First-principles data

We ran r2SCAN shifted to the HSE06 gap on NaScP₂O₇ (P2₁/c, No. 14) and found that its n_∞ is 1.60, its optical dielectric constant is 2.56, its real part of the complex refractive index at 589 nm is 1.61, its Δn(λ → ∞) is 0.013, its Δn at 589 nm is 0.014 and its V_d is 65.

We ran r2SCAN shifted to the HSE06 gap on Nd₃Si₂S₈I (C2/c, No. 15) and found that its n_∞ is 2.42, its optical dielectric constant is 5.85, its real part of the complex refractive index at 589 nm is 2.54, its Δn(λ → ∞) is 0.017, its Δn at 589 nm is 0.022 and its V_d is 16.